Simulation summary

[PET-MAD-S 1.6 (machine-learned potential)] orthorhombic MoW2O9 in Cmmm: unit cell volume = 357.5 Å³, number of formula units Z = 2
[MACE-MPA-0 (machine-learned potential)] monoclinic Ba2CuAsO in P21/m: unit cell volume (10 atoms) = 247.0 Å³, volume per atom = 24.70 Å³
[r²SCAN] orthorhombic ScPtCd in Cmcm: unit cell volume (12 atoms) = 226.3 Å³
[r²SCAN] tetragonal AlRhO4 in I41md: unit cell volume (24 atoms) = 231.6 Å³
[PET-MAD-S 1.6 (machine-learned potential)] tetragonal Li4NF in I41/a: unit cell volume (Z = 4) = 231.5 Å³
[r²SCAN] Ta2HfC3 in I4/mmm: unit cell volume (12 atoms) = 138.0 Å³
[GFN1-xTB (tight binding)] orthorhombic Si4CGe3 in Amm2: unit cell volume = 315.0 Å³, number of atoms in the cell = 16
[SevenNet-0 (machine-learned potential)] cubic Rb2KYF6: unit cell volume = 855.3 Å³, number of atoms in the cell = 40
[HSE] InGa2N3 in Cmc21: unit cell volume (Z = 4) = 301.7 Å³, volume per atom = 12.57 Å³
[GGA-PBEsol] cubic Rb2KRhF6 in Fm-3m: unit cell volume (Z = 4) = 699.8 Å³
[GGA-PBEsol] wurtzite ZnSe in P63mc: unit cell volume (Z = 2) = 89.46 Å³
[GGA-PBEsol] C15 ZrFe2 in Fd-3m: unit cell volume = 333.5 Å³, number of atoms in the cell = 24, volume per atom = 13.90 Å³
[HSE03] hexagonal La3PdAl3Si2 in P-62m: unit cell volume = 199.1 Å³, number of formula units Z = 1
[GGA-PBEsol] tetragonal RbCd2Sb2 in I4/mmm: unit cell volume (10 atoms) = 302.1 Å³
[r²SCAN+rVV10] rhombohedral Cs4Pm3BiS8 in R-3m: unit cell volume (hexagonal axes, 48 atoms) = 1455 Å³, volume per atom = 30.31 Å³
[PET-OMat-S (machine-learned potential)] cubic Hf6PdSb in Pm-3: unit cell volume = 166.2 Å³, number of formula units Z = 1, volume per atom = 20.77 Å³